First-principles data

- Sr5Si2N6 [C2/c]: r2SCAN mean vibrational wavenumber of the Sr sublattice 135 cm-1, mean vibrational wavenumber of the Si sublattice 493 cm-1, mean vibrational wavenumber of the N sublattice 473 cm-1
- CH5B9Br5Cs [P4/nmm]: r2SCAN+rVV10 energy above hull (E_hull) 52 meV per atom, cohesive energy (E_coh) 4.47 eV atom⁻¹, mass per unit volume 2.95 g/cm³
- NaMn2CrF8 [Cmmm]: r2SCAN + spin-orbit coupling Cr orbital moment for magnetization along the c axis -0.027 μB, Cr orbital moment for magnetization along the b axis -0.026 μB
- AgAu3S2 [R-3m], holes: r2SCAN + spin-orbit coupling maximum PF/τ at room temperature 15 ×10¹⁰ W/(m K² s), maximum PF/τ at 600 K 39 ×10¹⁰ W/(m K² s), maximum PF/τ at 900 K 58 ×10¹⁰ W/(m K² s)
- ScNbP2 [R-3m]: MACE-MPA-0 (machine-learned potential) elastic tensor component C44 112.0 GPa, isotropic Poisson ratio (VRH) 0.201, isotropic aggregate VP 6.894 km s⁻¹, speed of sound (shear waves, polycrystal) 4.216 km s⁻¹, elastic-constant Debye temperature TD 540.0 K
- trirutile Fe2TeO6: r2SCAN+U ratio of bulk modulus to shear modulus 2.01, longitudinal sound velocity vL 7.68 km s⁻¹, vt 4.20 km s⁻¹, average speed of sound 4.68 km s⁻¹, Debye temperature TD 631 K, κph,min 1.8 W/m·K
- Ba3YU2O9 [Cm]: HSE06 calculated min. direct gap 2.21 eV
- EuNi2As2 [I4/mmm]: r2SCAN Eu 5d partial density of states at the Fermi level per eV per Eu atom 0.39, Eu 4f partial density of states at the Fermi level per eV per Eu atom 0.77, Ni 3d partial density of states at the Fermi level per eV per Ni atom 0.55, As 4s partial density of states at the Fermi level per eV per As atom 0.033, As 4p partial density of states at the Fermi level per eV per As atom 0.24
- SrMgSb [I4/mmm]: SOGGA V/N 28.6 Å3/atom
- MgRu3Os3Al2Si7 [P-1]: r2SCAN+rVV10 modulus of rigidity 126 GPa, Young's modulus E 315 GPa
- BaAg2Se2 [C2/c]: r2SCAN+rVV10 shifted to the HSE06 gap zero-frequency electronic refractive index 2.54, optical dielectric constant 6.44, index of refraction at 589 nm 2.82, long-wavelength birefringence 0.165, Δn at 589 nm 0.321, absorption threshold for vertical transitions at α = 1 μm⁻¹ 2.26 eV
- MgPd2Al2 [P4/mbm]: r2SCAN Pd 4d partial density of states at the Fermi level per eV per Pd atom 0.14, Al 3p partial density of states at the Fermi level per eV per Al atom 0.27
- BaCaPb [Pnma]: r2SCAN mean vibrational wavenumber of the Ba sublattice 66 cm-1, mean vibrational wavenumber of the Ca sublattice 145 cm-1, mean vibrational wavenumber of the Pb sublattice 62 cm-1
- V2Ir3Al [P4/mmm]: r2SCAN density of states at the Fermi level with spin-orbit coupling 0.57 per eV per atom, cohesive energy Ec including the spin-orbit interaction 6.05 eV atom⁻¹
- KLi2SbSe2S2 [Fmm2]: LDA (remark: doubtful: it includes the strain energy of another functional's geometry) energy relative to the composition-weighted average of KLi2SbSe4 and KLi2SbS4 in their I-42m forms 5.315 meV per atom
- C30H30HgN4 [P-1]: r2SCAN+rVV10 2p orbital population per N atom (occupied states) 3.3, mean energy of the filled nitrogen 2p states measured from the valence band edge -4.78 eV, 1s orbital population per H atom (occupied states) 0.7, mean energy of the filled hydrogen 1s states measured from the valence band edge -6.50 eV, 5d orbital population per Hg atom (occupied states) 9.8, mean energy of the filled mercury 5d states measured from the valence band edge -6.03 eV
- Rb3SrMg2F9 [P-3m1]: r2SCAN absolute value of eQV_zz/h at the magnesium nucleus 0.651 MHz, highest ν_NQR(Mg) 0.195 MHz
- YbV4O8 [P2_1/c]: r2SCAN+U density of states at the Fermi level with spin-orbit coupling 0.36 per eV per atom
- Sc4MgC2Te [P-6m2]: r2SCAN net magnetization 0.00 Bohr magnetons per atom
- La2Ni3AuSn4 [P-4m2]: r2SCAN volume-normalised absorption cross-section of a small spherical particle in water over 400–700 nm 18 μm²/μm³, volume-normalised absorption cross-section of a small spherical particle in water over 700–1350 nm 7.8 μm²/μm³
- LaTaSbO [P4/nmm]: PBEsol electronic DOS in a window of about ±0.2 eV centered on the Fermi energy 0.583 states/eV per atom
- Ca2SnS4 [Ama2]: r2SCAN + spin-orbit coupling hole-band spin splitting 1 meV, spin splitting ΔCB 0.00 meV
- cubic Ca(111) contact to orthorhombic Ca3SiO(110), fit 3: r2SCAN+rVV10 with HSE06 band edges (remark: this method failed a lab check: a barrier's change between two metals on one substrate) Schottky barrier Φn 0.582 eV, Schottky barrier Φp -0.0285 eV
- Ta4VMo [P4/mmm]: r2SCAN net magnetization 0.00 Bohr magnetons per atom
- CuTi2O2(PO4)2 [P21/c], (100) surface, ending in half a plane of Cu over O, from the bulk band edges: HSE06 surface electron affinity (EA) 4.73 eV
- Ba11GaSb9 [Iba2]: r2SCAN+rVV10 nearest-neighbour bond length d(Ga–Sb) 2.84 angstrom, nearest-neighbour Sb–Sb distance 2.85 angstrom, nearest-neighbour bond length d(Ba–Sb) 3.31 angstrom
- antifluorite Mg2Pb: r2SCAN0 calculated band-gap energy 1.05 eV
- WAl4 [Cm]: rVV10 net magnetization 0.00 Bohr magnetons per atom
- CuCd2GaS4 [I-42m], In on the Cd site (InCd): a hydrogen-like model (on r2SCAN's band mass) (remark: a hydrogen-like estimate) donor transition level of the dopant below the conduction-band minimum 0.02 eV, ionization energy of the deepest defect level, measured from the nearer band edge 0.02 eV
- CaMgO2 [Pmmn]: r2SCAN calculated band-gap energy 5.04 eV
- TiAsSe4 [P2/m], on the lattice of TiAsS4: r2SCAN+D3(BJ) optical reflectance for 589 nm light 39.67 %, index of refraction at 589 nm 3.400, imaginary part of the refractive index at 589 nm 1.784, index of refraction at 193 nm 0.930, imaginary part of the refractive index at 193 nm 2.433
- Ni2CuGa [Pmmn]: r2SCAN reflectance (λ = 450 nm) 48 %, reflectance (λ = 550 nm) 54 %, reflectance (λ = 633 nm) 59 %, reflectance (λ = 650 nm) 59 %